CaPd2Ag3 in No. 191
functional: r²SCAN
volume: 19.5 Å³ per atom